First-principles data

Within HSE06, magnesium diselenite (Pbcn) is found to have a calculated Eg^dir of 4.38 eV and a calculated energy gap including spin-orbit interaction of 4.37 eV.

Within r2SCAN, CuSn(BO3)2 (P-1) is found to have a formation energy of -1.98 eV per atom.

Within r²SCAN+rVV10, C₁₀H₁₄B₂Cl₄MnN₂O₄ (P-1) is found to have a K0 of 23 GPa.

Within r²SCAN+U+rVV10, cesium nickel bromide (10-10) (P6₃/mmc) (terminated by Cs over Br, from the bulk band edges) is found to have a valence band maximum below the vacuum level of 5.77 eV.